* Gd2FeIr3Si4 [P-4m2]: r2SCAN unit cell volume 162.2 Å³, number of formula units Z 1, volume per atom 16.22 Å³